Simulation summary

| crystal | symmetry | functional | magnetic moment per atom [μB per atom] |
|---|---|---|---|
| SrAuVTe3 | P21/m | r2SCAN+rVV10 | 0.34 |